First-principles data

Calculations on calcium perrhenate in P-3m1, no. 164 with r2SCAN+rVV10 yield an in-plane electron effective mass m*_ab of 1.9 mₑ and a m_e* along c of 2.6 mₑ. Calculations on ordered Rb0.5K1.5SeO4 in P-3m1, no. 164 with r²SCAN yield an in-plane electron effective mass m*_ab of 0.56 mₑ and a m_e* along c of 0.50 mₑ.